- CrTi2 in Cmcm, #63: HSE12 minimum optical phonon frequency ω_min at the Γ point (imaginary modes negative) 86.26 cm-1
- Hf3NbZn8 in R3m, #160: DFT-r2SCAN formation energy from the elements -0.3 eV/atom
- BaCu2SnSe4 in Ama2, (010) surface, ending in Se over 2 Ba, from the bulk band edges: r2SCAN+rVV10 VBM depth below vacuum 3.6 eV
- Pt2Sc4Sn in P63/mmc, #194: DFT-r2SCAN imaginary dielectric function ε2 (interband only) at 3 eV 9.5, imaginary dielectric function ε2 (interband only) at 5 eV 12